DFT (r2SCAN) predicts that ScMgAu2Al2 in P-3m1, no. 164 has a bare conduction-electron plasma energy Ep of 5.58 eV, a lowest principal unscreened plasma frequency of 4.99 eV, an energy of the lowest plasmon mode of 13.34 eV, a −Re(ε)/Im(ε) at a wavelength of 633 nm of 0.20, a total solar absorptance of an opaque surface of 40 % and a visible transmittance T_vis at a film thickness of 10 nm of 32 %.

DFT (r2SCAN) predicts that Sc2ZrPd4Ge4 in Immm, no. 71 has a bare conduction-electron plasma energy Ep of 3.07 eV, a lowest principal unscreened plasma frequency of 2.50 eV, an energy of the lowest plasmon mode of 16.28 eV, a total solar absorptance of an opaque surface of 47 %, a visible transmittance T_vis at a film thickness of 10 nm of 24 % and a width of the hyperbolic frequency range of 0.00 eV.

DFT (r2SCAN) gives AlBC in P-6m2, no. 187 a bare conduction-electron plasma energy Ep of 3.43 eV, a lowest principal unscreened plasma frequency of 3.30 eV, a total solar absorptance of an opaque surface of 49 % and a visible transmittance T_vis at a film thickness of 10 nm of 17 %.

DFT (r2SCAN) gives ordered BaIn2.5Ga1.5 in P-4m2, no. 115 a bare conduction-electron plasma energy Ep of 3.58 eV, a lowest principal unscreened plasma frequency of 1.94 eV, an energy of the lowest plasmon mode of 10.98 eV, a −Re(ε)/Im(ε) at a wavelength of 633 nm of 0.04, a total solar absorptance of an opaque surface of 37 % and a visible transmittance T_vis at a film thickness of 10 nm of 16 %.

r2SCAN+rVV10 predicts that Sr4As in Pm-3m has a bare conduction-electron plasma energy Ep of 1.57 eV, an energy of the lowest plasmon mode of 4.26 eV, an above-plasmon transparency window width of 0.00 eV, a total solar absorptance of an opaque surface of 57 %, a visible transmittance T_vis at a film thickness of 10 nm of 50 % and an average interband dielectric loss factor ε″ over the 800–2500 nm band of 17.

DFT (r2SCAN) predicts that Ir2Ga in P2/m has a bare conduction-electron plasma energy Ep of 5.86 eV, a lowest principal unscreened plasma frequency of 4.78 eV, a −Re(ε)/Im(ε) at a wavelength of 633 nm of 0.12, a total solar absorptance of an opaque surface of 37 %, a visible transmittance T_vis at a film thickness of 10 nm of 18 % and a width of the hyperbolic frequency range of 0.00 eV.

DFT (r2SCAN) gives BaRu2In9 in P6/mmm, no. 191 a bare conduction-electron plasma energy Ep of 3.23 eV, a lowest principal unscreened plasma frequency of 2.95 eV, an energy of the lowest plasmon mode of 11.85 eV, a total solar absorptance of an opaque surface of 44 %, a visible transmittance T_vis at a film thickness of 10 nm of 16 % and a width of the hyperbolic frequency range of 0.00 eV.

DFT (r2SCAN) predicts that Sc4SiCSb in Cmcm, no. 63 has a bare conduction-electron plasma energy Ep of 2.24 eV, a lowest principal unscreened plasma frequency of 2.15 eV, an energy of the lowest plasmon mode of 15.43 eV, a total solar absorptance of an opaque surface of 56 %, a visible transmittance T_vis at a film thickness of 10 nm of 30 % and a width of the hyperbolic frequency range of 0.00 eV.

DFT (r2SCAN) predicts that Ti2Pt3Si4 in Cmce, no. 64 has a bare conduction-electron plasma energy Ep of 2.50 eV, a lowest principal unscreened plasma frequency of 1.93 eV, an energy of the lowest plasmon mode of 20.48 eV, a total solar absorptance of an opaque surface of 48 %, a visible transmittance T_vis at a film thickness of 10 nm of 23 % and a width of the hyperbolic frequency range of 0.00 eV.

DFT (r2SCAN) predicts that BaCu2In3 in P6/mmm, no. 191 has a bare conduction-electron plasma energy Ep of 5.48 eV, a lowest principal unscreened plasma frequency of 5.30 eV, an energy of the lowest plasmon mode of 11.02 eV, a −Re(ε)/Im(ε) at a wavelength of 633 nm of 0.76, a total solar absorptance of an opaque surface of 32 % and a visible transmittance T_vis at a film thickness of 10 nm of 29 %.

DFT (r2SCAN) predicts that CaMg4Si3 in P4/mmm, no. 123 has a bare conduction-electron plasma energy Ep of 1.99 eV, a lowest principal unscreened plasma frequency of 1.77 eV, an energy of the lowest plasmon mode of 13.52 eV, a total solar absorptance of an opaque surface of 56 %, a visible transmittance T_vis at a film thickness of 10 nm of 20 % and a width of the hyperbolic frequency range of 0.01 eV.